First-principles data

GaSiTe [R-3m, #166] by HSE06+D3 → volume 25.4 Å³ per atom
LiSr2AgAs2 [P-6m2, #187] by r²SCAN → volume 24.4 Å³ per atom
Rb3Li2ScF9 [P-3m1, #164] by r²SCAN → volume 14.1 Å³ per atom
ordered AgInTe1.5Se0.5 [C2, #5] by HSE → calculated least direct gap 0.95 eV
Hf2Ni3CuIn2 [P3m1] by r²SCAN → electrons per atom (filled shells, Hf 5d) 3.1, band centre from the Fermi level (filled shells, Hf 5d) -2.48 eV, electrons per atom (filled shells, Ni 3d) 8.8, band centre from the Fermi level (filled shells, Ni 3d) -2.01 eV, electrons per atom (filled shells, Cu 3d) 9.6, band centre from the Fermi level (filled shells, Cu 3d) -3.58 eV
K2Al2As2O7 [P-3m1, #164] by r²SCAN + spin-orbit coupling → valence spin splitting 0.00 meV, valence spin splitting coefficient α 0.00 eV Å, conduction spin splitting 0.00 meV, conduction spin splitting coefficient α 0.00 eV Å
Sr5V3O12F [P63/m] by HSE → net magnetic moment 0.00 μB per atom
Sr3Lu4O9 [R32], electrons by r²SCAN + spin-orbit coupling → highest power factor over relaxation time (300 K) 2.8 ×10¹⁰ W/(m K² s), highest power factor over relaxation time (600 K) 7.1 ×10¹⁰ W/(m K² s), highest power factor over relaxation time (900 K) 11 ×10¹⁰ W/(m K² s)
Ga2Sn [P63/mmc, #194] by r²SCAN → reflectance (450 nm) 93 %, reflectance (550 nm) 93 %, reflectance (633 nm) 93 %, reflectance (650 nm) 93 %
amorphous As32S63Se5 by r²SCAN+rVV10 (remark: a learned potential made the glass) → density 2.963 g/cm³, Young's modulus 12.679 GPa, mean coordination 2.320, mean bond length 2.256 Å, formation energy -0.028 eV/atom
double perovskite Sr2ZnMoO6 [I4/m, #87], La_Sr defect by r²SCAN with HSE06 band edges (remark: further charges may be stable) → transition level above valence band (+1/0) 3.03 eV, transition level below conduction band (+1/0) 0.62 eV
CaGdTiTaO7 [Imma, #74] by r²SCAN → net magnetic moment 0.00 μB per atom
Tb3ReO7 [Amm2, #38] by r²SCAN → hole mass (along b) 9.1 m_e, hole mass (along c) 18 m_e, hole mass (along a) 39 m_e
Au(100)/SrCaSi(001), coincidence cell 4 by r²SCAN+rVV10 (remark: this method failed a lab check: work of separation) → work of separation 2.30 J/m²
Zn2C3 [C2/m, #12] by r²SCAN → density 4.773 g/cm³, mean distance to the nearest neighbour 1.624 Å, lattice constant a 6.157 Å, lattice constant b 3.595 Å, lattice constant c 5.756 Å, β of the conventional cell 114.3 °
Sr3Ni2(CN2)N2 [P-4m2], double counting: following, bands: r2scan, kelvin: 600, wavelength: 5000 by r²SCAN+DMFT at 600 K with no U on the anions → paramagnet's gap in DMFT's optics 0.0 eV, reflectance at 5000 nm by DMFT 71 %, absorption coefficient at 5000 nm by DMFT 26.9 per μm, weight of the conductivity under 0.5 eV by DMFT, as a share of the bands' 83 %, solar absorptance of a flat surface by DMFT 69 %, daylight transmittance of a metal's 10 nm film by DMFT 79 %
KPb2Br5 [P21/c, #14] by r²SCAN+rVV10 → mean electron effective mass 1.30 electron masses
ordered In0.6Ga0.4As0.4Sb0.6 (100) surface [I-4m2, #119], 6.6 Å thick layer by r²SCAN → surface electron affinity 4.56 eV
YNbSi [P4/nmm] by r²SCAN → mean Bader charge (Y) 1.51 e, mean Bader charge (Nb) 0.45 e, mean Bader charge (Si) -1.96 e
NaTlSn2F6 [R3, #146] by r²SCAN+rVV10 → energy above hull 48 meV/atom, cohesive energy 4.00 eV/atom, density 5.04 g/cm³, formation energy with spin-orbit coupling -2.401 eV/atom
Cs2KMoBr6 [Fm-3m, #225] by HSE → sizes of the largest moments within atomic spheres (Mo) 2.24 μB
LaPd2F8 [C2/m, #12] by r²SCAN → lattice constant a 7.957 Å, lattice constant b 7.817 Å, lattice constant c 5.763 Å
Sn2HfGeN4 [Cm, #8] by GGA-PBEsol → lowest optical phonon at the zone centre (negative if imaginary) 79.93 cm⁻¹
Sc4AsS2 (023) surface [Cmcm, #63] by r²SCAN+rVV10 → surface energy 1.18 J/m²